First-principles data

r2SCAN with HSE06 band edges run on scheelite zirconium orthogermanate, Cl_O defect finished: charge-state transition level (1+/1-) referenced to the VBM = 4.83 eV
r2SCAN with HSE06 band edges run on orthorhombic perovskite yttrium orthocobaltite, V_Co defect (remark: further charges may be stable) finished: charge-state transition level (2-/3-) referenced to the VBM = 0.86 eV, charge-state transition level (2-/3-) under the CBM = 2.31 eV
r2SCAN with HSE06 band edges run on ordered GaSb0.5P0.5 (#122), V_Ga defect finished: charge-state transition level (1+/1-) referenced to the VBM = 0.40 eV, charge-state transition level (1+/1-) under the CBM = 1.20 eV, charge-state transition level (1-/2-) referenced to the VBM = 0.60 eV, charge-state transition level (1-/2-) under the CBM = 0.99 eV, charge-state transition level (2-/3-) referenced to the VBM = 0.75 eV, charge-state transition level (2-/3-) under the CBM = 0.85 eV
r2SCAN with HSE06 band edges run on KTaS5 (#14), V_K defect, 4e site (0.35, 0.64, 0.93) (remark: further charges may be stable) finished: charge-state transition level (1+/1-) referenced to the VBM = 0.53 eV, charge-state transition level (1+/1-) under the CBM = 1.89 eV
HSE06 run on ordered GeSe0.5S0.5 (#11), V_S defect finished: charge-state transition level (2+/0) referenced to the VBM = 0.55 eV, charge-state transition level (2+/0) under the CBM = 0.99 eV
DD-RSH-CAM run on dolomite calcium magnesium dicarbonate (#148), Ca_i defect (remark: further charges may be stable) finished: charge-state transition level (2+/1+) referenced to the VBM = 6.13 eV, charge-state transition level (2+/1+) under the CBM = 4.10 eV, charge-state transition level (1+/0) referenced to the VBM = 6.94 eV, charge-state transition level (1+/0) under the CBM = 3.29 eV
HSE06 run on ordered MgBr0.5Cl1.5 (#166), V_Br defect (remark: further charges may be stable) finished: charge-state transition level (1+/0) referenced to the VBM = 4.50 eV, charge-state transition level (1+/0) under the CBM = 2.02 eV, charge-state transition level (0/1-) referenced to the VBM = 4.90 eV, charge-state transition level (0/1-) under the CBM = 1.62 eV
HSE06 run on SrCuTeF (#129), V_Cu defect finished: charge-state transition level (0/1-) referenced to the VBM = 0.08 eV, charge-state transition level (0/1-) under the CBM = 2.46 eV
HSE06 run on MoO3 (molybdic anhydride) (#33), V_Mo defect (remark: further charges may be stable) finished: charge-state transition level (2-/6-) referenced to the VBM = 2.91 eV, charge-state transition level (2-/6-) under the CBM = 0.17 eV
r2SCAN with HSE06 band edges run on Sr3SbBO3 (#194), O_Sb defect finished: charge-state transition level (1+/0) referenced to the VBM = 1.43 eV, charge-state transition level (1+/0) under the CBM = 1.50 eV, charge-state transition level (0/1-) referenced to the VBM = 2.29 eV, charge-state transition level (0/1-) under the CBM = 0.63 eV
HSE06 run on kesterite-type CZGeS, V_Cu defect, Wyck. 2c, x/a = 0, y/b = 0.5, z/c = 0.25 finished: charge-state transition level (0/1-) referenced to the VBM = 0.07 eV, charge-state transition level (0/1-) under the CBM = 1.83 eV
r2SCAN with HSE06 band edges run on MgAl2TiO6 (#146), Be_Al defect, 3a site at (0, 0, 0.21) finished: charge-state transition level (0/1-) referenced to the VBM = 1.25 eV, charge-state transition level (0/1-) under the CBM = 3.99 eV
PBE0 run on HfZrO4 (Pc), Sr on Hf's site next to interstitial H, an ordered alloy (remark: the host may rearrange around Sr_Hf–H_i(+2); the host may rearrange around Sr_Hf–H_i(+1)) finished: charge-state transition level (2+/1+) referenced to the VBM = 0.99 eV
DD-RSH-CAM run on orthorhombic calcium zirconium trioxide (#62), Ca_Zr defect (remark: further charges may be stable) finished: charge-state transition level (1-/2-) referenced to the VBM = 2.08 eV, charge-state transition level (1-/2-) under the CBM = 4.94 eV
HSE06 run on MgPSeS2 (C2/m), P vacancy finished: charge-state transition level (1+/1-) referenced to the VBM = 1.95 eV, charge-state transition level (1+/1-) under the CBM = 1.50 eV
r2SCAN with HSE06 band edges run on NaCdAs (#62), H_i defect finished: charge-state transition level (1+/0) referenced to the VBM = 0.23 eV, charge-state transition level (1+/0) under the CBM = 0.00 eV
r2SCAN with HSE06 band edges run on AgMgVO4 (Pnma), Sr on Ag's site (remark: further charges may be stable) finished: charge-state transition level (1+/0) referenced to the VBM = 2.62 eV, charge-state transition level (1+/0) under the CBM = 1.19 eV
DD-RSH-CAM run on Cu2O (Pn-3m), F on O's site finished: charge-state transition level (1+/0) referenced to the VBM = 0.72 eV, charge-state transition level (1+/0) under the CBM = 1.63 eV, charge-state transition level (0/1-) referenced to the VBM = 1.71 eV, charge-state transition level (0/1-) under the CBM = 0.65 eV
HSE06 run on Rb2Cu2TiS4 (#132), Ba_Rb defect (remark: further charges may be stable) finished: charge-state transition level (1+/0) referenced to the VBM = 2.19 eV, charge-state transition level (1+/0) under the CBM = 0.44 eV
HSE06 run on Sr6TiO8 (#225), Li_Sr defect finished: charge-state transition level (1+/1-) referenced to the VBM = 1.04 eV, charge-state transition level (1+/1-) under the CBM = 3.70 eV
HSE06 run on Na3ScF6 (sodium hexafluoroscandate) (#14), F_i defect finished: charge-state transition level (1+/0) referenced to the VBM = 1.00 eV, charge-state transition level (1+/0) under the CBM = 8.33 eV, charge-state transition level (0/1-) referenced to the VBM = 2.46 eV, charge-state transition level (0/1-) under the CBM = 6.87 eV
r2SCAN with HSE06 band edges run on ilmenite zinc tin trioxide, Li_Zn defect (remark: further charges may be stable) finished: charge-state transition level (0/1-) referenced to the VBM = 0.82 eV, charge-state transition level (0/1-) under the CBM = 2.53 eV
HSE06 run on beta-trisilicon tetranitride, Ge_Si–P_Si center finished: charge-state transition level (1+/1-) referenced to the VBM = 3.96 eV, charge-state transition level (1+/1-) under the CBM = 1.81 eV
r2SCAN+rVV10 with HSE06 band edges run on Cu2CdGeTe2Se2 (#5), N_Te defect finished: charge-state transition level (0/1-) referenced to the VBM = 0.04 eV, charge-state transition level (0/1-) under the CBM = 0.75 eV